DFT results

We ran HSE06 on Rb$_{2}$TiBr$_{4}$I$_{2}$ (space group C2/m) and found that its volume per atom is 37.3 Å3/atom.
We ran HSE06+SOC on La2GeI2 (space group P-3m1) and found that its undoped thermopower at room temperature with ∇T along a is -568 μV K⁻¹, its undoped thermopower at 600 K with ∇T along a is -326 μV K⁻¹, its undoped thermopower at 900 K with ∇T along a is -232 μV K⁻¹, its undoped c-axis Seebeck coefficient at room temperature is -889 μV K⁻¹, its undoped c-axis Seebeck coefficient at 600 K is -528 μV K⁻¹ and its undoped c-axis Seebeck coefficient at 900 K is -375 μV K⁻¹.
When a (110)-oriented surface of Sc$_{2}$ZrO (space group Cmmm) is calculated with r2SCAN, the work function Φ is 3.52 eV.
We ran TM on ScHf5 (space group P-62m) and found that its ΔE$_{f}$ is 0.00 eV per atom.
When Rb$_{2}$CdH$_{4}$ (space group Pnma) is calculated with r2SCAN, the r2SCAN band gap without spin-orbit coupling is 4.34 eV.
When chalcopyrite silver gallium telluride is calculated with r2SCAN+SOC (remark: The undoped crystal's own electrons and holes change the coefficient by 10 μV/K or more up to 10¹⁸ per cm³ at 900 K, and the second set's often at heavier doping and lower temperature too. Those values hang on the gap, and on giving electrons and holes the same relaxation time. r2SCAN usually makes a gap too narrow. HSE06 gives these bands a gap of 1.05 eV), the intrinsic Seebeck coefficient at 600 K is -345 μV K⁻¹ and the intrinsic Seebeck coefficient at 900 K is -224 μV K⁻¹.
When CuInSiTe$_{4}$ (space group I$\bar{4}$) is calculated with PBEsol+D3(BJ), the harmonic average of the effective mass of holes over crystal directions is 0.200 m_0.
We ran r2SCAN+rVV10 on InAlS$_{2}$ (space group C2/m) (calculated at 300 K) and found that its κ$_{L}$ along a is 1.1 W m⁻¹ K⁻¹, its κ$_{ph}$ ∥ b is 4.5 W m⁻¹ K⁻¹ and its lattice thermal conductivity along the c axis is 1.1 W m⁻¹ K⁻¹.
When a (311)-oriented surface of NaBaScWO$_{6}$ (space group F$\bar{4}$3m) is calculated with r2SCAN (remark: perhaps lowered by a distortion), the surface energy σ is 1.29 J/m2.
When Ag$_{2}$TiTeO$_{6}$ (space group R3) (calculated at 300 K) is calculated with r2SCAN, the frequency below which phonons contribute 50% of κ$_{L}$ is 44 1/cm and the frequency below which phonons contribute 90% of κ$_{L}$ is 307 1/cm.
We ran r2SCAN on NiZnGe (space group I4/mmm) and found that its intraband plasma frequency is 6.07 eV, its Fermi velocity v$_{F}$ (rms) is 7.45 ×10⁵ m/s, its product of resistivity and mean free path is 10.3 ×10⁻¹⁶ Ω m², its plasma frequency along the direction where it is lowest is 5.57 eV, its Drude plasma energy (maximum over directions) is 6.31 eV and its ρ × λ (best axis) is 9.52 ×10⁻¹⁶ Ω m².
We ran r2SCAN+rVV10 on lithium tin trichloride (LiSnCl$_{3}$) (space group R3c) and found that its volume per atom is 24.3 Å3/atom.
We ran r2SCAN with HSE06 band edges on Zn on P's site in KZn4P3 (space group R-3m) (site 3b at 0 0 0.5, in the growth that favours it most) (remark: further charges may be stable) and found that its E$_{f}$(q = 0, E$_{F}$ = E$_{VBM}$) is 1.11 eV, its E$_{f}$(q = -1, E$_{F}$ = E$_{VBM}$) is 1.27 eV, its E$_{f}$(q = -2, E$_{F}$ = E$_{VBM}$) is 2.55 eV and its E$_{f}$(q = -3, E$_{F}$ = E$_{VBM}$) is 3.70 eV.
We ran r2SCAN+rVV10 on KMgAs (space group P4/nmm) (calculated at 600 K) and found that its median group velocity of heat-carrying phonons along the direction of highest thermal conductivity is 2.0 km/s and its median lifetime of heat-carrying phonons along the direction of highest thermal conductivity is 4.0 ps.
We ran r2SCAN on Hf$_{2}$Zr$_{3}$Ga (space group P4/mmm) and found that its mass density is 8.951 g/cm3, its average nearest-neighbor distance is 3.056 angstrom, its lattice parameter a is 3.199 angstrom, its unit cell dimension c is 12.70 angstrom and its Ga-site bond length averaged over the 12 nearest neighbours is 3.025 angstrom.
We ran r2SCAN on a (11$\bar{2}$3)-oriented surface of La$_{3}$O$_{3}$Se (space group R$\bar{3}$) and found that its surface energy σ is 0.55 J/m2.
We ran r2SCAN on CaPb$_{4}$Te$_{2}$Se$_{3}$ (space group Cm) and found that its volume per atom is 31.2 Å3/atom.
When Bi$_{2}$SeS$_{2}$ (space group R$\bar{3}$m) (start: HSE06) is calculated with G₀W₀@HSE06 with spin-orbit coupling, the G₀W₀ margin of the topological class is 0.71 eV and the signed inversion gap at the G0W0 level (negative when bands are inverted) is 0.71 eV.
When a film of Rh(111) on Li$_{3}$PO$_{4}$(110) is calculated with r2SCAN+rVV10 (remark: this method failed a lab check: a work of adhesion's change between two substrates), the work of separation is 0.74 J/m2, the adhesion work (no more than twice the surface energy of the metal) is 0.74 J/m2 and the equilibrium contact angle is 136 degrees.
When C$_{22}$H$_{28}$MnN$_{4}$O$_{6}$ (space group P$\bar{1}$) is calculated with r2SCAN+rVV10, the stiffness coefficient c$_{44}$ is 7.6 GPa, the stiffness coefficient c$_{55}$ is 15.6 GPa, the stiffness coefficient c$_{66}$ is 5.6 GPa, the stiffness coefficient c$_{14}$ is -1.3 GPa, the stiffness coefficient c$_{15}$ is 6.7 GPa and the stiffness coefficient c$_{16}$ is 3.0 GPa.
We ran r2SCAN+SOC on a (101)-oriented surface of Ca$_{4}$SnP (space group P4/mmm) (8.2 Å thin film) (remark: doubtful: it includes the strain energy of another functional's geometry) and found that its surface energy σ is 0.52 J/m2.
We ran r2SCAN+rVV10 on SrCaThTe$_{4}$ (space group P2/m) and found that its B$_{0}$ is 27 GPa.
When MgZn(SO4)2 (space group P21/c) is calculated with r2SCAN (remark: has imaginary modes), the ε$_{inf}$ is 2.66, the index of refraction is 1.63, the birefringence is 0.015, the sub-gap reflectivity R is 0.058, the electronic contribution to the polarizability is 11.7 Å³ per formula unit and the wavenumber of the highest-lying longitudinal polar phonon is 1274 1/cm.
When SrCd$_{2}$F$_{6}$ (space group P$\bar{3}$1m) is calculated with SevenNet-0 (machine-learned potential), the ΔE$_{f}$ is -2.73 eV per atom.